Computed values

Compound; Symmetry; Theory; Result
C12H18N2O3S; P-1; r²SCAN+rVV10; "modulus of elasticity in shear 4.4 GPa; Young modulus 11.7 GPa; Poisson coefficient 0.31; volumetric mass density 1.42 g/cm3; modulus of hydrostatic compression 10.0 GPa; A^U 7.2"
α-Na2Ti3Cl8; -; r²SCAN+U; "modulus of elasticity in shear 10 GPa; Young modulus 26 GPa"
CsTa4WSi10N20; Amm2; DFT (r2SCAN); "modulus of elasticity in shear 46 GPa; Young modulus 118 GPa"
KBePO4; Pna21; DFT (r2SCAN); "modulus of elasticity in shear 39.5 GPa; Young modulus 97.7 GPa; Poisson coefficient 0.24; volumetric mass density 2.72 g/cm3; modulus of hydrostatic compression 60.0 GPa; A^U 0.78"
IrO2; P42/mnm; DFT (r2SCAN); "modulus of elasticity in shear 109 GPa; Young modulus 290 GPa"
Fe4GeO8; R3m; DFT (r2SCAN); "modulus of elasticity in shear 72 GPa; Young modulus 188 GPa"
Li2HgGeSe4; I-42m; DFT (r2SCAN); "modulus of elasticity in shear 15 GPa; Young modulus 41 GPa"
YbCuGa3; C2/m; DFT (r2SCAN); "modulus of elasticity in shear 39.4 GPa; Young modulus 102 GPa; Poisson coefficient 0.29; volumetric mass density 8.33 g/cm3; modulus of hydrostatic compression 79.8 GPa; A^U 0.32"
MnAgGa2; P4/mmm; DFT (r2SCAN); "modulus of elasticity in shear 35.1 GPa; Young modulus 93.0 GPa; Poisson coefficient 0.32; volumetric mass density 8.13 g/cm3; modulus of hydrostatic compression 87.6 GPa; A^U 0.92"
SrZrAs2; P63/mmc; r²SCAN+rVV10; "modulus of elasticity in shear 44.7 GPa; Young modulus 112 GPa; Poisson coefficient 0.25; volumetric mass density 5.53 g/cm3; modulus of hydrostatic compression 74.1 GPa; A^U 0.19"
CdCrF6; R-3; r²SCAN+U; "modulus of elasticity in shear 17.6 GPa; Young modulus 42.4 GPa; Poisson coefficient 0.20; volumetric mass density 4.34 g/cm3; modulus of hydrostatic compression 21.4 GPa; A^U 5.1"
Sc2Ni4ZnGe3; P-4m2; DFT (r2SCAN); "modulus of elasticity in shear 43.0 GPa; Young modulus 117 GPa; Poisson coefficient 0.36; volumetric mass density 6.89 g/cm3; modulus of hydrostatic compression 139 GPa; A^U 0.44"